Calculated properties

Crystal, Space group, Theory, Spin moment of Ti [μB]
Au2Ti, "I4/mmm, No. 139", vdW-DF-cx, 0.39